Calculations on Pnma chrome carbide (001) grown on F-43m cadmium sulfide (110) with r²SCAN+rVV10 yield a shortest distance across of 2.19 Å and an interface dipole of 0.314 eV.
Calculations on P6_3/mcm Hf5Ge3 (10-10) grown on F-43m zinc selenide (110) with r²SCAN+rVV10 yield a shortest distance across of 2.64 Å and an interface dipole of -0.514 eV.